Calculated properties

When Na2SrSnSe4 in Fmm2 is calculated with r²SCAN, of the electrons alone, at long wavelengths, the linear birefringence is 0.015 and the optical refractive index is 2.360.